formula & symmetry & theory & absorption cross section per particle volume (C$_{abs}$/V) for a small sphere immersed in water, 400 to 700 nm [μm²/μm³] & absorption cross section per particle volume (C$_{abs}$/V) for a small sphere immersed in water, 700 to 1350 nm [μm²/μm³] \\
\hline
orthorhombic Y$_5$Si$_2$Bi$_2$ & No. 64 & r²SCAN+rVV10 & 15 & 5.4 \\
monoclinic Y$_6$Au$_2$TeSe$_3$ & No. 12 & r²SCAN+rVV10 & 25 & 9.7 \\
cubic Zr$_3$Cu$_3$C & No. 227 & DFT-r2SCAN & 18 & 5.2 \\
monoclinic Pd$_8$AgGa$_2$ & No. 12 & DFT-r2SCAN & 19 & 4.8 \\
orthorhombic ScCu$_5$Al$_7$ & No. 44 & DFT-r2SCAN & 9.8 & 4.3 \\
Cu2TaGe & P4/mmm & DFT-r2SCAN & 11 & 6.4 \\
cubic Zr$_2$Mo & No. 227 & DFT-r2SCAN & 11 & 2.9 \\
orthorhombic YHf$_2$ZrN$_4$ & No. 74 & DFT-r2SCAN & 59 & 1.4 \\